Calculated properties

| compound | space group | theory | cell volume V (Z = 4) [Å³] |
|---|---|---|---|
| AgLaMg₂ | Fm3̄m, #225 | DFT-PBE | 385.9 |